Q: What does HSE06 + spin-orbit coupling give for electrons in Ba2ZnSbN (space group P21/m)?
A: The absolute Seebeck coefficient S(T = 600 K) at doping level N = 1e+18 cm⁻³ is -654 μV/K, the absolute Seebeck coefficient S(T = 600 K) at doping level N = 1e+19 cm⁻³ is -456 μV/K, the absolute Seebeck coefficient S(T = 600 K) at doping level N = 1e+20 cm⁻³ is -260 μV/K and the absolute Seebeck coefficient S(T = 600 K) at doping level N = 1e+21 cm⁻³ is -90 μV/K.

Q: What does HSE06 + spin-orbit coupling give for holes in RbH5P2O8 (space group C2/c) (remark: The holes are so heavy that they may hop rather than move in bands, which the calculation assumes)?
A: The absolute Seebeck coefficient S(T = 600 K) at doping level N = 1e+18 cm⁻³ is 852 μV/K, the absolute Seebeck coefficient S(T = 600 K) at doping level N = 1e+19 cm⁻³ is 654 μV/K, the absolute Seebeck coefficient S(T = 600 K) at doping level N = 1e+20 cm⁻³ is 455 μV/K and the absolute Seebeck coefficient S(T = 600 K) at doping level N = 1e+21 cm⁻³ is 256 μV/K.

Task: estimate the r2SCAN + spin-orbit coupling result for electron transport in rhombohedral silver bismuth diselenide (space group R-3m, no. 166) (remark: The undoped crystal's own electrons and holes change the coefficient by 10 μV/K or more up to 10¹⁸ per cm³ at 300 K, up to 10¹⁹ at 600 K and up to 10²⁰ at 900 K, and the second set's often at heavier doping and lower temperature too. Those values, of which some even have their sign reversed, hang on the gap, and on giving electrons and holes the same relaxation time. r2SCAN usually makes a gap too narrow. HSE06 gives these bands a gap of 0.38 eV).
Answer: absolute Seebeck coefficient S(T = 600 K) at doping level N = 1e+18 cm⁻³ 91 μV/K, absolute Seebeck coefficient S(T = 600 K) at doping level N = 1e+19 cm⁻³ -106 μV/K, absolute Seebeck coefficient S(T = 600 K) at doping level N = 1e+20 cm⁻³ -153 μV/K and absolute Seebeck coefficient S(T = 600 K) at doping level N = 1e+21 cm⁻³ -78 μV/K

Q: What does HSE06 + spin-orbit coupling give for free holes in indium triphosphide (space group R-3m, no. 166)?
A: The absolute Seebeck coefficient S(T = 600 K) at doping level N = 1e+18 cm⁻³ is 14 μV/K, the absolute Seebeck coefficient S(T = 600 K) at doping level N = 1e+19 cm⁻³ is 15 μV/K, the absolute Seebeck coefficient S(T = 600 K) at doping level N = 1e+20 cm⁻³ is 20 μV/K and the absolute Seebeck coefficient S(T = 600 K) at doping level N = 1e+21 cm⁻³ is 46 μV/K.

Task: estimate the r2SCAN + spin-orbit coupling result for free holes in Re2SbO6 (space group C2/c, no. 15) (remark: The undoped crystal's own electrons and holes change the coefficient by 10 μV/K or more up to 10²¹ per cm³ at 300 K, up to 10²¹ at 600 K and up to 10²¹ at 900 K, and the second set's often at heavier doping and lower temperature too. Those values, of which some even have their sign reversed, hang on the overlap, and on giving electrons and holes the same relaxation time. r2SCAN can close a real gap. HSE06 gives these bands no gap).
Answer: absolute Seebeck coefficient S(T = 600 K) at doping level N = 1e+18 cm⁻³ -14 μV/K, absolute Seebeck coefficient S(T = 600 K) at doping level N = 1e+19 cm⁻³ -14 μV/K, absolute Seebeck coefficient S(T = 600 K) at doping level N = 1e+20 cm⁻³ -15 μV/K and absolute Seebeck coefficient S(T = 600 K) at doping level N = 1e+21 cm⁻³ -23 μV/K

Q: What does r2SCAN + spin-orbit coupling give for free holes in MoO2Cl2·H2O (space group Pmn21, no. 31)?
A: The absolute Seebeck coefficient S(T = 600 K) at doping level N = 1e+18 cm⁻³ is 844 μV/K, the absolute Seebeck coefficient S(T = 600 K) at doping level N = 1e+19 cm⁻³ is 646 μV/K, the absolute Seebeck coefficient S(T = 600 K) at doping level N = 1e+20 cm⁻³ is 448 μV/K and the absolute Seebeck coefficient S(T = 600 K) at doping level N = 1e+21 cm⁻³ is 252 μV/K.

Task: estimate the r2SCAN + spin-orbit coupling result for electron transport in yttrium aluminum nitride (YAl7N8) (space group Cm, no. 8).
Answer: absolute Seebeck coefficient S(T = 600 K) at doping level N = 1e+18 cm⁻³ -429 μV/K, absolute Seebeck coefficient S(T = 600 K) at doping level N = 1e+19 cm⁻³ -236 μV/K and absolute Seebeck coefficient S(T = 600 K) at doping level N = 1e+20 cm⁻³ -83 μV/K

Task: estimate the r2SCAN + spin-orbit coupling result for electron transport in Cu2Ga2Se3S (space group C2, no. 5) (remark: The undoped crystal's own electrons and holes change the coefficient by 10 μV/K or more up to 10¹⁸ per cm³ at 900 K, and the second set's often at heavier doping and lower temperature too. Those values hang on the gap, and on giving electrons and holes the same relaxation time. r2SCAN usually makes a gap too narrow. HSE06 gives these bands a gap of 1.51 eV).
Answer: absolute Seebeck coefficient S(T = 600 K) at doping level N = 1e+18 cm⁻³ -307 μV/K, absolute Seebeck coefficient S(T = 600 K) at doping level N = 1e+19 cm⁻³ -136 μV/K and absolute Seebeck coefficient S(T = 600 K) at doping level N = 1e+20 cm⁻³ -46 μV/K

Task: estimate the HSE06 result for holes in PrOBr (space group P4/nmm).
Answer: absolute Seebeck coefficient S(T = 600 K) at doping level N = 1e+18 cm⁻³ 792 μV/K, absolute Seebeck coefficient S(T = 600 K) at doping level N = 1e+19 cm⁻³ 594 μV/K, absolute Seebeck coefficient S(T = 600 K) at doping level N = 1e+20 cm⁻³ 396 μV/K and absolute Seebeck coefficient S(T = 600 K) at doping level N = 1e+21 cm⁻³ 200 μV/K

Task: estimate the r2SCAN + spin-orbit coupling result for electron transport in ScHCl (space group R-3m, no. 166) (remark: The undoped crystal's own electrons and holes change the coefficient by 10 μV/K or more up to 10²¹ per cm³ at 300 K, up to 10²¹ at 600 K and up to 10²¹ at 900 K, and the second set's often at heavier doping and lower temperature too. Those values hang on the overlap, and on giving electrons and holes the same relaxation time. r2SCAN can close a real gap. HSE06 gives these bands no gap).
Answer: absolute Seebeck coefficient S(T = 600 K) at doping level N = 1e+18 cm⁻³ -39 μV/K, absolute Seebeck coefficient S(T = 600 K) at doping level N = 1e+19 cm⁻³ -39 μV/K, absolute Seebeck coefficient S(T = 600 K) at doping level N = 1e+20 cm⁻³ -41 μV/K and absolute Seebeck coefficient S(T = 600 K) at doping level N = 1e+21 cm⁻³ -48 μV/K

Q: What does r2SCAN + spin-orbit coupling give for free holes in GeAs2O7 (space group P-1, no. 2) (remark: The holes are so heavy that they may hop rather than move in bands, which the calculation assumes)?
A: The absolute Seebeck coefficient S(T = 600 K) at doping level N = 1e+18 cm⁻³ is 781 μV/K, the absolute Seebeck coefficient S(T = 600 K) at doping level N = 1e+19 cm⁻³ is 582 μV/K, the absolute Seebeck coefficient S(T = 600 K) at doping level N = 1e+20 cm⁻³ is 384 μV/K and the absolute Seebeck coefficient S(T = 600 K) at doping level N = 1e+21 cm⁻³ is 190 μV/K.

Q: What does HSE06 + spin-orbit coupling give for electrons in AgZnInSe3 (space group Cm)?
A: The absolute Seebeck coefficient S(T = 600 K) at doping level N = 1e+18 cm⁻³ is -307 μV/K, the absolute Seebeck coefficient S(T = 600 K) at doping level N = 1e+19 cm⁻³ is -135 μV/K and the absolute Seebeck coefficient S(T = 600 K) at doping level N = 1e+20 cm⁻³ is -43 μV/K.

Task: estimate the HSE06 + spin-orbit coupling result for holes in GaS2 (space group P-1).
Answer: absolute Seebeck coefficient S(T = 600 K) at doping level N = 1e+18 cm⁻³ 766 μV/K, absolute Seebeck coefficient S(T = 600 K) at doping level N = 1e+19 cm⁻³ 568 μV/K, absolute Seebeck coefficient S(T = 600 K) at doping level N = 1e+20 cm⁻³ 370 μV/K and absolute Seebeck coefficient S(T = 600 K) at doping level N = 1e+21 cm⁻³ 174 μV/K

Task: estimate the HSE06 + spin-orbit coupling result for electrons in SrSeO3 (space group Pnma).
Answer: absolute Seebeck coefficient S(T = 600 K) at doping level N = 1e+18 cm⁻³ -762 μV/K, absolute Seebeck coefficient S(T = 600 K) at doping level N = 1e+19 cm⁻³ -564 μV/K, absolute Seebeck coefficient S(T = 600 K) at doping level N = 1e+20 cm⁻³ -365 μV/K and absolute Seebeck coefficient S(T = 600 K) at doping level N = 1e+21 cm⁻³ -164 μV/K

Task: estimate the r2SCAN + spin-orbit coupling result for electrons in PbPo (space group Fm-3m) (remark: The undoped crystal's own electrons and holes change the coefficient by 10 μV/K or more up to 10²⁰ per cm³ at 300 K, up to 10²⁰ at 600 K and up to 10²⁰ at 900 K, and the second set's often at heavier doping and lower temperature too. Those values, of which some even have their sign reversed, hang on the overlap, and on giving electrons and holes the same relaxation time. r2SCAN can close a real gap. HSE06 gives these bands no gap).
Answer: absolute Seebeck coefficient S(T = 600 K) at doping level N = 1e+18 cm⁻³ 50 μV/K, absolute Seebeck coefficient S(T = 600 K) at doping level N = 1e+19 cm⁻³ 39 μV/K, absolute Seebeck coefficient S(T = 600 K) at doping level N = 1e+20 cm⁻³ -61 μV/K and absolute Seebeck coefficient S(T = 600 K) at doping level N = 1e+21 cm⁻³ -56 μV/K

Q: What does r2SCAN + spin-orbit coupling give for free holes in dilithium hexafluorozirconate (space group P-31m, no. 162) (remark: The holes are so heavy that they may hop rather than move in bands, which the calculation assumes)?
A: The absolute Seebeck coefficient S(T = 600 K) at doping level N = 1e+18 cm⁻³ is 957 μV/K, the absolute Seebeck coefficient S(T = 600 K) at doping level N = 1e+19 cm⁻³ is 759 μV/K, the absolute Seebeck coefficient S(T = 600 K) at doping level N = 1e+20 cm⁻³ is 561 μV/K and the absolute Seebeck coefficient S(T = 600 K) at doping level N = 1e+21 cm⁻³ is 363 μV/K.